Bi6HfO8(PO4)2 (C2), Pb on Bi's site, site 4c at 0.01 0 0.35 / HSE06 (remark: further charges may be stable) / transition level above valence band (+1/-1) 0.77 eV / transition level below conduction band (+1/-1) 3.34 eV